Simulation summary

At the r2SCAN+U level, Sr3Fe2TeO9 [No. 164] shows an electron density of states mass of 3.1 m_e, an effective density of conduction states at 300 K of 1.4e+20 per cm³, a distance to the next conduction band of its spin of 0.12 eV, a hole mass of 2.6 m_e, a hole density of states mass of 7.0 m_e and an effective density of valence states at 300 K of 4.7e+20 per cm³.
At the hybrid DFT (HSE06) level, the palmierite-type Ba3Nb2O8 (0001) surface (top layer Ba, then 3 O, from the bulk band edges) shows a surface electron affinity of -0.69 eV.
According to DFT (r2SCAN), CoAg2NiAl4 [Pmmm] has a density of states within about 0.4 eV of the Fermi level of 0.283 states/eV per atom, a spin polarisation near the Fermi level of -17.19 % and a largest spin moment on one atom of 0.828 μB.
According to hybrid DFT (HSE06), N incorporated on the O sublattice in BaCu2O2 [No. 141] (remark: further charges may be stable) has a transition level above valence band (0/-1) of 1.25 eV and a transition level below conduction band (0/-1) of 1.33 eV.
According to HSE06+D3, C6H2Br2N2O [P212121] has a computed smallest direct gap of 3.027 eV.
According to DFT (r2SCAN), LaFeP2 [No. 129] (remark: With all its spins parallel, the crystal lies 4.5 meV per spin above this order in r2SCAN, which is far less than in the model. So its spins don't follow the model, and none of these values can be relied on) has a Curie Weiss temperature of -708 K.
According to DFT (r2SCAN), Au3CuS2 [No. 141] has a volume of 20.1 Å³ per atom.
According to DFT (r2SCAN), SrZnS2 [No. 127] has a computed band gap of 1.05 eV.
According to hybrid DFT (HSE06), an Al interstitial in Al4TiO8 [No. 12] has a transition level above valence band (+3/+2) of 3.19 eV and a transition level below conduction band (+3/+2) of 0.99 eV.
At the r2SCAN+rVV10 level, NaPb2BiCl8 [P2/m] shows a mean Bader charge (Na) of 0.89 e, a mean Bader charge (Pb) of 1.35 e, a mean Bader charge (Bi) of 1.78 e and a mean Bader charge (Cl) of -0.67 e.
At the DFT (r2SCAN) level, SrAu2P4 [No. 70] (T/K = 600) shows a median free path (heat carriers) of 3.4 nm, a median speed (heat carriers) of 1.7 km/s and a median lifetime (heat carriers) of 2.0 ps.
At the hybrid DFT (HSE06) level, C3H6N8 [P-1] shows a computed least direct gap of 5.29 eV and a computed band gap with spin-orbit coupling of 5.27 eV.
According to r2SCAN+rVV10 shifted to the HSE06 gap, RbPt2Se3 [No. 166] has a computed onset above band gap of 0.06 eV, an onset of direct absorption at 10 per μm of 2.07 eV, a direct absorption at 589 nm of 12 per μm and an efficiency of an ideal solar cell 0.5 μm thick by direct absorption of 26.6 %.
According to DFT (PBEsol), Ta2Ge [No. 139] (same cell size and shape as Ta2Sn) has a lowest optical phonon at the zone centre (negative if imaginary) of 131.1 cm⁻¹.
At the DFT (PBEsol) level, Pd incorporated on the Nb sublattice in cubic Nb3Sn (1/24 substitution) shows a substitution energy of -0.72 eV.
At the DFT (r2SCAN) level, BaPtGeO6 [No. 149] shows an energy above hull of 101 meV/atom, a cohesive energy of 4.69 eV/atom, a density of 6.30 g/cm³ and a formation energy with spin-orbit coupling of -1.524 eV/atom.
At the r2SCAN+rVV10 level, KTc2Cl11 [P-1] shows a computed band gap of 0.00 eV.
According to r2SCAN+rVV10, amorphous Si76Al24 oxide (remark: a learned potential made the glass; the cells have voids) has a density of 2.29 g/cm³.
According to r2SCAN+rVV10, Ni5GeS2 [No. 139] has a volume of 13.3 Å³ per atom.
At the DFT (PBEsol) level, V3Nb2Al [P4/mmm] shows a lowest optical phonon at the zone centre (negative if imaginary) of 108.9 cm⁻¹.
At the DFT (r2SCAN) level, LaYSi [No. 139] shows an electrons per atom (filled shells, La 5d) of 2.1, a band centre from the Fermi level (filled shells, La 5d) of -1.48 eV, an electrons per atom (filled shells, La 4f) of 0.1, a band centre from the Fermi level (filled shells, La 4f) of -1.21 eV, an electrons per atom (filled shells, Y 4d) of 2.0 and a band centre from the Fermi level (filled shells, Y 4d) of -1.63 eV.
At the r2SCAN+U+rVV10 level, the triclinic NiV2O6 (100) surface shows a surface energy of 0.96 J/m².
At the DFT (r2SCAN) level, half-Heusler HoNiBi (remark: 4f levels left out) shows an energy above hull of 0.0 meV/atom, a density of 10.92 g/cm³ and a formation energy with spin-orbit coupling of -0.738 eV/atom.
At the r2SCAN+rVV10 level, KLiGeCl4 [No. 11] shows an energy above hull of 65 meV/atom, a cohesive energy of 3.34 eV/atom and a density of 2.47 g/cm³.